r2SCAN+U+rVV10 gives Cl9 Cs3 Mn2 Rb1 (space group P-3m1) a calculated band gap of the insulating spin channel of 4.49 eV.